## Li2AgBi3Se6 in C2/m, monoclinic
r2SCAN shifted to the HSE06 gap with spin–orbit coupling results
static refractive index n(0): 4.01
ε_inf: 16.1
n(589 nm): 4.90
long-wavelength birefringence: 0.253
birefringence value (Δn) at λ = 589 nm: 0.430
photon energy hν at the 1 per micron onset of direct absorption: 0.98 eV

## CaBi2Se4 in Cmcm, orthorhombic
r2SCAN shifted to the HSE06 gap with spin–orbit coupling results
static refractive index n(0): 4.07
ε_inf: 16.6
n(589 nm): 4.37
long-wavelength birefringence: 0.386
birefringence value (Δn) at λ = 589 nm: 0.230
photon energy hν at the 1 per micron onset of direct absorption: 0.69 eV

## SrCo3O(PO4)3 in P2_1/m, monoclinic
r2SCAN+U shifted to the HSE06 gap results
static refractive index n(0): 1.99
ε_inf: 3.95
n(589 nm): 2.16
long-wavelength birefringence: 0.073
birefringence value (Δn) at λ = 589 nm: 0.178
photon energy hν at the 1 per micron onset of direct absorption: 2.41 eV

## CsNaOsO4 in I-4
r2SCAN shifted to the HSE06 gap results
static refractive index n(0): 1.75
ε_inf: 3.07
n(589 nm): 1.83
long-wavelength birefringence: 0.191
birefringence value (Δn) at λ = 589 nm: 0.213
photon energy hν at the 1 per micron onset of direct absorption: 2.63 eV

## Rb2GdTmS4 in P-3m1, trigonal
r2SCAN+rVV10 shifted to the HSE06 gap results
static refractive index n(0): 2.16
ε_inf: 4.68
n(589 nm): 2.26
long-wavelength birefringence: 0.085
birefringence value (Δn) at λ = 589 nm: 0.108
Abbe's number: 15

## Na2PbI4 in Cmmm, orthorhombic
r2SCAN shifted to the HSE06 gap with spin–orbit coupling results
static refractive index n(0): 2.18
ε_inf: 4.75
n(589 nm): 2.35
long-wavelength birefringence: 0.031
birefringence value (Δn) at λ = 589 nm: 0.061
Abbe's number: 7.9

## MoP2O8 in P21212
r2SCAN+rVV10 shifted to the HSE06 gap results
static refractive index n(0): 1.81
ε_inf: 3.26
n(589 nm): 1.84
long-wavelength birefringence: 0.016
birefringence value (Δn) at λ = 589 nm: 0.018
Abbe's number: 38

## NbCoSn half-Heusler
r2SCAN shifted to the HSE06 gap results
static refractive index n(0): 4.62
ε_inf: 21.4
n(589 nm): 7.60
photon energy hν at the 1 per micron onset of direct absorption: 1.69 eV
theoretical blueshift of the absorption onset from the bandgap: 0.25 eV
photon energy hν at the 10 per micron onset of direct absorption: 1.91 eV

## SrMo2O4(PO4)2 in P2_1/c, monoclinic
r2SCAN shifted to the HSE06 gap results
static refractive index n(0): 1.89
ε_inf: 3.59
n(589 nm): 1.94
long-wavelength birefringence: 0.111
birefringence value (Δn) at λ = 589 nm: 0.116
Abbe's number: 26

## Zn2GeSiN4 in P2_1, monoclinic
r2SCAN shifted to the HSE06 gap results
static refractive index n(0): 2.17
ε_inf: 4.69
n(589 nm): 2.21
long-wavelength birefringence: 0.016
birefringence value (Δn) at λ = 589 nm: 0.018
Abbe's number: 34

## Mo13O33 in P1
r2SCAN+U shifted to the HSE06 gap results
static refractive index n(0): 3.16
ε_inf: 10.0
n(589 nm): 2.28
long-wavelength birefringence: 0.644
birefringence value (Δn) at λ = 589 nm: 0.186
photon energy hν at the 1 per micron onset of direct absorption: 0.64 eV

## Ba2Be2UO6 in R-3m, rhombohedral
r2SCAN+U shifted to the HSE06 gap results
static refractive index n(0): 1.92
ε_inf: 3.69
n(589 nm): 1.96
long-wavelength birefringence: 0.013
birefringence value (Δn) at λ = 589 nm: 0.014
photon energy hν at the 1 per micron onset of direct absorption: 2.94 eV

## SrYCuTe2Se in Cmcm, orthorhombic
r2SCAN+rVV10 shifted to the HSE06 gap results
static refractive index n(0): 2.81
ε_inf: 7.91
n(589 nm): 3.20
long-wavelength birefringence: 0.048
birefringence value (Δn) at λ = 589 nm: 0.139
photon energy hν at the 1 per micron onset of direct absorption: 1.81 eV

## CsCu2F7 in C2/c, monoclinic
r2SCAN shifted to the HSE06 gap results
static refractive index n(0): 1.70
ε_inf: 2.87
n(589 nm): 1.76
long-wavelength birefringence: 0.188
birefringence value (Δn) at λ = 589 nm: 0.201
Abbe's number: 13

## Fr2RbTaPo4 in I-42m
r2SCAN shifted to the HSE06 gap with spin–orbit coupling results
static refractive index n(0): 2.44
ε_inf: 5.96
n(589 nm): 2.86
long-wavelength birefringence: 0.029
birefringence value (Δn) at λ = 589 nm: 0.032
photon energy hν at the 1 per micron onset of direct absorption: 1.41 eV

## C24H32CdN4O14S2 in P-1, triclinic
r2SCAN+rVV10 shifted to the HSE06 gap results
static refractive index n(0): 1.73
ε_inf: 2.99
n(589 nm): 1.77
long-wavelength birefringence: 0.333
birefringence value (Δn) at λ = 589 nm: 0.392
Abbe's number: 20